First-principles data

Calculations on In4P3Sb in I-42m with r²SCAN yield a conventional cell volume of 446.0 Å³, a number of formula units Z of 2 and a volume per atom of 27.88 Å³.
Calculations on A-type Y2O3 in P-3m1 with r²SCAN+rVV10 yield a conventional cell volume (Z = 1) of 67.05 Å³.
With rSCAN, we obtain for CrB-type niobium monoboride a conventional cell volume (Z = 4) of 92.13 Å³.
Calculations on BaFe2HfO6 in P4/mmm with CHGNet 0.3.0 (machine-learned potential) yield a conventional cell volume (Z = 1) of 118.9 Å³.
With MACE-MPA-0 (machine-learned potential), we obtain for Mo6As5P in P-62m a conventional cell volume of 187.1 Å³ and a number of formula units Z of 1.
With r²SCAN, we obtain for Sr2InSbO6 in C2/m a conventional cell volume of 267.8 Å³, a number of formula units Z of 2 and a volume per atom of 13.39 Å³.
With r²SCAN+rVV10, we obtain for HgGeTe in P3m1 a conventional cell volume (Z = 1) of 81.27 Å³.
Calculations on CoAg4Cu5 in P3m1 with PBEsol yield a conventional cell volume of 136.2 Å³ and a number of formula units Z of 1.
With PBEsol, we obtain for Ga3AsN2 in P3m1 a conventional cell volume of 87.94 Å³ and a number of atoms in the cell of 6.
Calculations on ordered In1.5Al0.5O3 in R3 with MACE-MPA-0 (machine-learned potential) yield a conventional cell volume (hexagonal axes, 30 atoms) of 357.0 Å³ and a volume per atom of 11.90 Å³.
With HSE06, we obtain for RhCu4Al5 in C2/m a conventional cell volume of 282.4 Å³ and a number of formula units Z of 2.
Calculations on La4Ag2InAl in R-3m with r²SCAN yield a conventional cell volume (hexagonal axes) of 697.0 Å³ and a number of formula units Z of 3.
With r²SCAN, we obtain for ZrSnO4 in C2/m a conventional cell volume of 347.8 Å³, a number of formula units Z of 4 and a volume per atom of 14.49 Å³.
Calculations on CsCl-type ZrZn with r²SCAN yield a conventional cell volume of 36.70 Å³, a number of formula units Z of 1 and a volume per atom of 18.35 Å³.
With r²SCAN, we obtain for TiNi2CuAl2 in Amm2 a conventional cell volume (12 atoms) of 151.7 Å³.
Calculations on Pb4CdS3Se2 in I4mm with PBEsol yield a conventional cell volume of 513.1 Å³ and a number of atoms in the cell of 20.
With r²SCAN+U, we obtain for SrNiP2O7 in P2_1/c a conventional cell volume of 552.2 Å³ and a number of formula units Z of 4.
With r²SCAN, we obtain for Y10HfN12 in Cm a conventional cell volume (Z = 2) of 653.7 Å³.
Calculations on SnBiSe3 in R-3 with rev-vdW-DF2 yield a conventional cell volume (hexagonal axes, 30 atoms) of 905.8 Å³ and a volume per atom of 30.19 Å³.
With PBE, we obtain for CsRb2Sn3I9 in P-3m1 a conventional cell volume (Z = 1) of 737.5 Å³.
With PBEsol, we obtain for Nb2PdSi2 in P4/mbm a conventional cell volume (Z = 2) of 149.2 Å³ and a volume per atom of 14.92 Å³.
Calculations on InGa3Sb4 in P-4m2 with PET-MAD-S 1.6 (machine-learned potential) yield a conventional cell volume of 243.2 Å³ and a number of atoms in the cell of 8.
Calculations on Co8Al3Si5 in P1 with PBEsol yield a conventional cell volume of 175.8 Å³, a number of atoms in the cell of 16 and a volume per atom of 10.99 Å³.
With PET-OMat-S (machine-learned potential), we obtain for Fe7Mn3 in P3m1 a conventional cell volume of 102.4 Å³ and a number of formula units Z of 1.
With r²SCAN+rVV10, we obtain for Hg2OS in P3 a conventional cell volume (16 atoms) of 363.8 Å³ and a volume per atom of 22.74 Å³.
With r²SCAN, we obtain for VMo2C2 in Pbcn a conventional cell volume of 443.6 Å³ and a number of atoms in the cell of 40.
With rev-vdW-DF2, we obtain for AuCu3-type YIn3 in Pm-3m a conventional cell volume of 97.02 Å³, a number of formula units Z of 1 and a volume per atom of 24.25 Å³.
Calculations on TlYbSe2 in P6_3/mmc with PBEsol yield a conventional cell volume of 215.2 Å³ and a number of atoms in the cell of 8.
Calculations on NaTcO(PO4) in Pnma with r²SCAN yield a conventional cell volume of 377.3 Å³ and a number of atoms in the cell of 32.
With r²SCAN, we obtain for Ca4TaNbO9 in P3c1 a conventional cell volume of 406.3 Å³ and a number of atoms in the cell of 30.
With LDA, we obtain for Ta2AlB in P6_3/mmc a conventional cell volume (8 atoms) of 116.2 Å³.
Calculations on Ba3Ta2O7 in I4/mmm with r²SCAN yield a conventional cell volume (24 atoms) of 361.0 Å³.